Hole transport in copper niobium oxide CuNb3O8 in P2_1/c was studied in HSE06 + spin-orbit coupling (remark: The holes are so heavy that they may hop rather than move in bands, which the calculation assumes), where its Seebeck coefficient at 600 K and a carrier concentration of 1e+18 cm⁻³ equals 793 μV K⁻¹, its Seebeck coefficient at 600 K and a carrier concentration of 1e+19 cm⁻³ equals 594 μV K⁻¹, its Seebeck coefficient at 600 K and a carrier concentration of 1e+20 cm⁻³ equals 396 μV K⁻¹ and its Seebeck coefficient at 600 K and a carrier concentration of 1e+21 cm⁻³ equals 196 μV K⁻¹.
S4 Sn1 Te1 in P-1 (-0.5% biaxial strain parallel to (100)) was studied in SevenNet-l3i5+D3(BJ) (machine-learned potential), where its volume per atom equals 23 A^3/atom.